Computed values

tetragonal Hf3InTc2 (space group No. 123) by r2SCAN => magnetic moment per atom 0.0 μB/atom
trigonal AlFe8Nb2Ta (space group No. 156) by r2SCAN => magnetic moment per atom 1.3 μB/atom
orthorhombic perovskite LaMnO3 by r2SCAN => magnetic moment per atom 0.8 μB/atom
monoclinic Cs2S3Sn (space group No. 12) by PBE0 => magnetic moment per atom 0.0 μB/atom
tetragonal MoPd12Sn3 (space group No. 123) by r2SCAN => magnetic moment per atom 0.1 μB/atom
tetragonal GdGe2MnRu (space group No. 119) by r2SCAN => magnetic moment per atom 0.8 μB/atom
tetragonal LaScTh2 (space group No. 123) by r2SCAN => magnetic moment per atom 0.0 μB/atom
rhombohedral MnMo6Ti (space group No. 166) by PBEsol (remark: the magnetic order is undecided) => magnetic moment per atom 0.0 μB/atom
CuCdSi3As5 (space group P1) by r²SCAN+rVV10 => magnetic moment per atom 0.0 μB/atom
orthorhombic Co5SbSc12 (space group No. 71) by r2SCAN => magnetic moment per atom 0.0 μB/atom
alpha-BiFeO3 by HSE06 => magnetic moment per atom 0.0 μB/atom [expt.: BiFeO3 (perovskite): saturation moment per atom = 0.01 μB (in a saturating field, 5 K, weak ferromagnetism of canted antiferromagnet, epitaxial film, SQUID magnetometry)]
monoclinic CoCu10FePd4 (space group No. 12), in the unit cell of FeCoPd4Ni10 by PBEsol => magnetic moment per atom 0.3 μB/atom
CsLa3Ni8Ge8 (space group P2/c) by r2SCAN => magnetic moment per atom 0.0 μB/atom
rhombohedral CTiZr (space group No. 160) by r2SCAN => magnetic moment per atom 0.0 μB/atom
LaTiSbS6 (space group P-1) by r²SCAN+rVV10 => magnetic moment per atom 0.0 μB/atom
monoclinic AsCrFMn (space group No. 11) by r²SCAN+rVV10 => magnetic moment per atom 0.6 μB/atom